DFT results

monoclinic PtNi3Ag3O8 (C2/m); r2SCAN+U; bulk modulus: 119 GPa
trigonal NbTaHfN3 (P3m1), cell parameters taken from TiTaNbN3; DFT (PBEsol); D(E) averaged from about 0.2 eV below to about 0.2 eV above EF: 0.365 states/eV per atom
rock-salt LaN (Fm-3m); revPBE0; computed VBM–CBM gap: 1.5 eV
monoclinic Ba2GeTe2S2 (P2_1/m); r2SCAN+rVV10; elastic constant C46: -1.6 GPa
tetragonal Cu2GdKF8 (I422); r2SCAN+U; nearest-neighbour bond length d(Cu–F): 1.89 Å; nearest-neighbour bond length d(Gd–F): 2.32 Å; nearest-neighbour bond length d(K–F): 2.62 Å
tetragonal K2CoWO10P2 (P4_12_12); HSE06 hybrid DFT; optical permittivity ε_opt: 2.86; refr. index: 1.69; refractive index anisotropy (Δn): 0.040; reflectivity below the band gap: 0.066; electronic polarizability αe: 20.9 Å³ per formula unit
interface between crystalline OsW and Al2O3, with 2 interfacial O atoms per nm²; r2SCAN with HSE06 band edges (remark: a learned potential made the glass; doubtful); p-type Schottky barrier: 3.775 eV
tetragonal ordered LiIn0.5Al0.5Te2 (I-4); r2SCAN+rVV10; E above hull: 0.0 meV/atom; cohesive energy per atom: 3.24 eV/atom; density: 4.44 g/cm^3; SOC-corrected formation energy: -0.780 eV/atom
RbTl2CrCl6 (P21/c); HSE06 hybrid DFT; computed min. direct gap: 3.36 eV; computed band gap in the presence of spin-orbit coupling: 3.27 eV
tetragonal Au5AgCu4 (P4/mmm); r2SCAN meta-GGA; absorptive part of the interband relative permittivity at 0.5 eV: 22; absorptive part of the interband relative permittivity at 0.75 eV: 14; absorptive part of the interband relative permittivity at 1 eV: 7.1; absorptive part of the interband relative permittivity at 1.25 eV: 3.3; absorptive part of the interband relative permittivity at 1.5 eV: 2.0; absorptive part of the interband relative permittivity at 2 eV: 5.7
InGaSb (50% In)/InSb heterojunction on In0.8125Ga0.1875Sb(001); HSE06 with spin–orbit coupling (remark: a layer has next to no gap); CBO (InSb relative to In0.5Ga0.5Sb): 0.065 eV; VBO (In0.5Ga0.5Sb relative to InSb): 0.033 eV; computed band gap Eg of In0.5Ga0.5Sb: 0.001 eV; computed band gap Eg of InSb: 0.100 eV
trigonal Ti3VS4Te4 (P3m1); rMS-RPBEl (remark: doubtful: it includes the strain energy of another functional's geometry); ΔEf: -0.9 eV/atom
tetragonal AgLaCa2F8 (I4/mmm); r2SCAN meta-GGA; E above hull: 38 meV/atom; cohesive energy per atom: 5.28 eV/atom; density: 4.53 g/cm^3
hexagonal ordered Sc2In0.5Ga0.5N (P-6m2), (11-20) facet, 6.4 Å thick; r2SCAN meta-GGA; vacuum work function: 3.0 eV
orthorhombic Ru2MnY2 (Immm); r2SCAN meta-GGA; bulk modulus: 106 GPa
W2VS4Se2 (P3m1), spins ferromagnetic; SCAN+rVV10; magnetic moment per atom: 0.1 μ_B/atom